| Compound | Space group | System | Theory | Remark | Result |
|---|---|---|---|---|---|
| SrLa2Co | #164 | - | r2SCAN | - | site moments (Sr) 0.06 μB; site moments (Co) 0.07 μB |
| Fe5BiSe4 | #71 | - | r2SCAN | not the ground state | net moment 1.75 μB per atom |
| Nb2CoIrSi2 | P-4m2 | 2 + 2 superlattice | PET-OMat-S (machine-learned potential) | - | energy of formation -0.62 eV per atom |
| Ba2CaWO6 | #12 | (010) surface, 8.8 Å film | SG4 | doubtful: it includes the strain energy of another functional's geometry | surface energy 0.96 J/m² |
| InGa2MoO6 | C2/c | - | r²SCAN+U | - | percent change of axes for 1 percent of volume (a) 0.45; percent change of axes for 1 percent of volume (b) 0.31; percent change of axes for 1 percent of volume (c) 0.25 |
| MgMnAu4 | #123 | - | r2SCAN | - | states at Fermi level with spin-orbit coupling 0.32 per eV per atom |
| Sm2Ta2O7Cl2 | C2/m | at 600 K | r2SCAN | - | lattice thermal conductivity 3.1 W/(m K); isotopically pure lattice thermal conductivity 3.1 W/(m K); lattice thermal conductivity in 100 nm grains 2.6 W/(m K); lattice thermal diffusivity 1.1 mm²/s; isochoric heat capacity 2.69 MJ/(m³ K); heat capacity weighted anharmonic linewidth percent of frequency 4.3 |
| AgZnGaTe3 | Cm | Te vacancy, site 2a at 0.5 0 0.73 | r²SCAN+rVV10 with HSE06 band edges | - | transition level above valence band (0/-1) 0.59 eV; transition level below conduction band (0/-1) 0.39 eV; transition level above valence band (-1/-2) 0.75 eV; transition level below conduction band (-1/-2) 0.23 eV |